Computed values

PBEsol+DMFT predicts that TiIrO4(110) [I4_1md] (6.9 Å thick layer) has an electronic specific-heat coefficient γ of 8.646 mJ/(mol K²).
r2SCAN+rVV10 predicts that TaSe3 [P2_1/m] has a S_vib(50 K) of 13.2 J/(mol K), a S_vib(100 K) of 45.6 J/(mol K), a S_vib(200 K) of 100.0 J/(mol K), a S_vib(298 K) of 136.8 J/(mol K), a S_vib(600 K) of 204.8 J/(mol K) and a S_vib(1000 K) of 255.2 J/(mol K).
r2SCAN meta-GGA gives BaCuZn4 [C2/m] a hull distance of 110 meV per atom, a cohesive energy (E_coh) of 2.08 eV atom⁻¹, a DOS at the Fermi level of 0.45 per eV per atom, a bare linear specific-heat coefficient γb of 6.42 mJ/(mol K²) and a density ρ of 6.23 g/cm^3.
r2SCAN meta-GGA predicts that ZrTi3Fe4 [P4/mmm] has a hull distance of 76 meV per atom, a cohesive energy (E_coh) of 4.93 eV atom⁻¹, a DOS at the Fermi level of 0.64 per eV per atom, a bare linear specific-heat coefficient γb of 12.08 mJ/(mol K²) and a density ρ of 6.61 g/cm^3.
r2SCAN meta-GGA predicts that Mn6Ga2CN [Fm-3m] has a hull distance of 0.0 meV per atom, a cohesive energy (E_coh) of 4.06 eV atom⁻¹, a DOS at the Fermi level of 0.28 per eV per atom, a bare linear specific-heat coefficient γb of 6.6 mJ/(mol K²) and a density ρ of 6.64 g/cm^3.
r2SCAN meta-GGA predicts that U4Ru7Ge6 [Im-3m] has a hull distance of 0.0 meV per atom, a cohesive energy (E_coh) of 5.83 eV atom⁻¹, a DOS at the Fermi level of 1.12 per eV per atom, a bare linear specific-heat coefficient γb of 44.9 mJ/(mol K²), a density ρ of 12 g/cm^3 and a formation energy per atom including spin-orbit coupling of -0.616 eV atom⁻¹.
r2SCAN meta-GGA gives Ti4AgC3 [P6_3/mmc] a hull distance of 47 meV per atom, a cohesive energy (E_coh) of 6.34 eV atom⁻¹, a DOS at the Fermi level of 0.44 per eV per atom, a bare linear specific-heat coefficient γb of 8.32 mJ/(mol K²) and a density ρ of 5.71 g/cm^3.
PBEsol+DMFT gives WNi3Zn2 [P4/mmm] an electronic specific-heat coefficient γ of 8.202 mJ/(mol K²).
PBEsol+DMFT gives Cr2Co3Cu [P4/mmm] an electronic specific-heat coefficient γ of 26.910 mJ/(mol K²).
Experiment gives FeGe2 (I4/mcm) a density of 7.7 g/cm³ (tetragonal). r2SCAN meta-GGA predicts that CuAl2-type FeGe2 has a hull distance of 130 meV per atom, a cohesive energy (E_coh) of 4.05 eV atom⁻¹, a DOS at the Fermi level of 0.15 per eV per atom, a bare linear specific-heat coefficient γb of 1.05 mJ/(mol K²) and a density ρ of 7.77 g/cm^3.
PBEsol+DMFT gives Sc3Rh2 [P-3m1] an electronic specific-heat coefficient γ of 9.360 mJ/(mol K²).
r2SCAN meta-GGA predicts that LaPdSb [F-43m] has a lowest zone-center optical phonon frequency (negative if imaginary) of 102.4 cm^-1, a linear CTE α_avg (300 K) of 12.93 ppm/°C, a Grüneisen γ(300 K) of 2.112, a heat capacity at room temperature under constant pressure of 74.94 J/(mol K) and a standard entropy at 298.15 K of 131.34 J/(mol K).